Computed values

Ga₃RhMg₂ (space group C2/c, no. 15) / r2SCAN / mean Bader atomic volume of magnesium: 6.2 Å^3 / mean Bader atomic volume of rhodium: 28.3 Å^3 / mean Bader atomic volume of gallium: 19.9 Å^3
ZnNbTa (space group Cmmm, no. 65) / r2SCAN / imaginary part of the interband dielectric function at 0.5 eV: 96 / imaginary part of the interband dielectric function at 0.75 eV: 57 / imaginary part of the interband dielectric function at 1 eV: 38 / imaginary part of the interband dielectric function at 1.25 eV: 31 / imaginary part of the interband dielectric function at 1.5 eV: 28 / imaginary part of the interband dielectric function at 2 eV: 27
amorphous Ge40Te38Se22 / r2SCAN with HSE06's shift (remark: a learned potential made the glass) / n (λ = 1550 nm): 3.895
MnSeTe (space group P3m1, no. 156), 2D sheet, 1L nanosheet / rVV10 / cleavage energy: 0.49 J m⁻²
InRh₂Zn (space group Fm-3m, no. 225) / r2SCAN / lowest optical phonon frequency at Γ (imaginary shown as negative): 171.6 cm^-1
CuPt-ordered GaInP₂, bands: hse06, direction: fastest, kelvin: 600, field: 100, length: 50 / ensemble Monte Carlo (on r2SCAN's valleys corrected by HSE06) / electron ⟨v⟩ over the first 50 nm travelled at F = 100 kV/cm and T = 600 K: 2.93 10⁷ cm/s / electron mobility parallel to the electric field at 600 K (Monte Carlo): 1100 cm²/(V s)
GdLaCs₂O₄ (space group P-3m1, no. 164) / r2SCAN shifted to the HSE06 gap / static index of refraction (electronic only): 1.93 / optical permittivity ε_opt: 3.74 / 589 nm refractive index: 1.97 / long-wavelength Δn: 0.055 / 589 nm birefringence: 0.057 / Abbe number: 34
SrFe₂(PO₄)₂·2H₂O (space group C2/m, no. 12) / HSE06 / computed minimum direct band gap: 4.13 eV
Cu6TaNbS8 (space group P-4m2), (100) surface, ending in half a plane of Cu2S2 over CuTaS2, Cu2S2 and CuNbS2 and, on the other side, ending in half a plane of Cu2S2 over CuNbS2, Cu2S2 and CuTaS2 / r2SCAN / average surface formation energy: 0.65 J m⁻² / depth of empty surface states below the conduction band minimum: 0.23 eV / average isotropic surface stress (positive = tensile): 0.1 N/m
BaCoSbO5 (space group C2/c) / r2SCAN+U / net spin moment: 0.00 Bohr magnetons per atom
Ru2IrSi3 (space group P4/mmm) / PBEsol / lowest optical phonon frequency at Γ (imaginary shown as negative): 84.69 cm^-1
KMgIrCl6 (space group P-31c) / r2SCAN+rVV10 / r.m.s. amplitude of thermal vibration of Cl along the c-axis at T = 298 K: 0.179 angstrom / 298 K rms displacement ⟨u_⊥c²⟩^(1/2) of chlorine atoms: 0.145 angstrom